| formula | space group | case | method | remark | result |
|---|---|---|---|---|---|
| tetragonal strontium gold oxide SrAu2O4 | I41/a, tetragonal | point defect F_{O} | r2SCAN with HSE06 band edges | further charges may be stable | ZPL energy for hole capture by the 0 charge state 1.89 eV; Franck–Condon relaxation energy on hole trapping by the 0 charge state 0.68 eV; mean phonon energy ħω for hole capture at q = 0 38 meV; lower bound on the HR factor for hole capture at charge 0 17.8; classical hole capture barrier (q = 0) 0.54 eV; luminescence band maximum for radiative capture of a hole by the defect with charge 0 1.21 eV |
| t-ZrO2 | - | point defect Ir_{Zr} | HSE06 hybrid DFT | - | ZPL energy for hole capture by the -1 charge state 3.24 eV; Franck–Condon relaxation energy on hole trapping by the -1 charge state 0.88 eV; mean phonon energy ħω for hole capture at q = -1 77 meV; classical hole capture barrier (q = -1) 1.59 eV; luminescence band maximum for radiative capture of a hole by the defect with charge -1 2.36 eV; emission linewidth at room temperature for hole capture by the -1 charge state 0.64 eV |
| 2H-WS2 | - | point defect Al_{W} | HSE06 hybrid DFT | further charges may be stable | zero-phonon energy for electron capture at a centre of charge 0 1.20 eV; reorganization energy for electron capture by the q = 0 defect 0.06 eV; E_em (radiative e⁻ capture, initial charge 0) 1.14 eV; PL band width W(300 K) for electron capture by the 0 state 0.13 eV |
| 4H-SiC | P63mc, hexagonal | point defect Si_{C}, Wyckoff position 2a (0, 0, 0.19) | r2SCAN with HSE06 band edges | - | zero-phonon energy for electron capture at a centre of charge +1 2.58 eV; reorganization energy for electron capture by the q = +1 defect 0.26 eV; average phonon energy ⟨ħω⟩ for electron trapping at a defect of charge +1 86 meV; lower bound on the HR factor for electron capture at charge +1 3.1; classical electron capture barrier for charge state +1 5.10 eV; E_em (radiative e⁻ capture, initial charge +1) 2.32 eV |
| zircon-type ScPO4 | - | point defect Mn_{Sc} | r2SCAN with HSE06 band edges | - | zero-phonon energy for electron capture at a centre of charge 0 4.65 eV; reorganization energy for electron capture by the q = 0 defect 1.22 eV; average phonon energy ⟨ħω⟩ for electron trapping at a defect of charge 0 82 meV; lower bound on the HR factor for electron capture at charge 0 14.9; classical electron capture barrier for charge state 0 2.40 eV; E_em (radiative e⁻ capture, initial charge 0) 3.42 eV |
| tetragonal Ga2TeSe2 | I41md, tetragonal | point defect Te_{Se} | r2SCAN+rVV10 with HSE06 band edges | - | ZPL energy for hole capture by the -2 charge state 1.99 eV; Franck–Condon relaxation energy on hole trapping by the -2 charge state 0.44 eV; mean phonon energy ħω for hole capture at q = -2 16 meV; lower bound on the HR factor for hole capture at charge -2 27.5; classical hole capture barrier (q = -2) 1.34 eV; luminescence band maximum for radiative capture of a hole by the defect with charge -2 1.54 eV |
| C19H20O | Cmc21 | F on O's site | r2SCAN+rVV10 with HSE06 band edges | - | zero-phonon energy for electron capture at a centre of charge +1 3.50 eV; reorganization energy for electron capture by the q = +1 defect 0.43 eV; average phonon energy ⟨ħω⟩ for electron trapping at a defect of charge +1 83 meV; E_em (radiative e⁻ capture, initial charge +1) 3.07 eV; PL band width W(300 K) for electron capture by the +1 state 0.46 eV |
| triclinic Lu2Ge2O7 | P-1, triclinic | point defect Lu_{Ge}, Wyck. 2i, x/a = 0.23, y/b = 0.94, z/c = 0.35 | r2SCAN with HSE06 band edges | - | zero-phonon energy for electron capture at a centre of charge 0 3.55 eV; reorganization energy for electron capture by the q = 0 defect 1.26 eV; average phonon energy ⟨ħω⟩ for electron trapping at a defect of charge 0 58 meV; lower bound on the HR factor for electron capture at charge 0 21.7; classical electron capture barrier for charge state 0 1.05 eV; E_em (radiative e⁻ capture, initial charge 0) 2.30 eV |
| monoclinic In2MoO4(TeO3)2 | P21/c, monoclinic | point defect O_{i} | r2SCAN+rVV10 with HSE06 band edges | - | zero-phonon energy for electron capture at a centre of charge -1 2.00 eV; reorganization energy for electron capture by the q = -1 defect 1.69 eV; average phonon energy ⟨ħω⟩ for electron trapping at a defect of charge -1 56 meV; lower bound on the HR factor for electron capture at charge -1 30.3; classical electron capture barrier for charge state -1 0.01 eV |
| monoclinic titanium iridium bismuth arsenide Ti2Ir2BiAs | Pm, monoclinic | point defect O_{As}, 1b site (0.12, 0.5, 0.88) | r2SCAN with HSE06 band edges | further charges may be stable | ZPL energy for hole capture by the -2 charge state 0.82 eV; Franck–Condon relaxation energy on hole trapping by the -2 charge state 0.31 eV; luminescence band maximum for radiative capture of a hole by the defect with charge -2 0.52 eV; emission linewidth at room temperature for hole capture by the -2 charge state 0.30 eV |
| orthorhombic Mg2GeSiN4 | Pmn21, orthorhombic | point defect C_{N}, 4b site (0.24, 0.81, 0.09) | r2SCAN with HSE06 band edges | further charges may be stable | zero-phonon energy for electron capture at a centre of charge 0 2.12 eV; reorganization energy for electron capture by the q = 0 defect 0.64 eV; average phonon energy ⟨ħω⟩ for electron trapping at a defect of charge 0 74 meV; lower bound on the HR factor for electron capture at charge 0 8.7; classical electron capture barrier for charge state 0 0.85 eV; E_em (radiative e⁻ capture, initial charge 0) 1.47 eV |
| monoclinic Y(CN2)F | P21/m, monoclinic | point defect v_{F} | r2SCAN with HSE06 band edges | - | ZPL energy for hole capture by the 0 charge state 3.75 eV; Franck–Condon relaxation energy on hole trapping by the 0 charge state 1.19 eV; mean phonon energy ħω for hole capture at q = 0 47 meV; lower bound on the HR factor for hole capture at charge 0 25.2; classical hole capture barrier (q = 0) 1.38 eV; luminescence band maximum for radiative capture of a hole by the defect with charge 0 2.56 eV |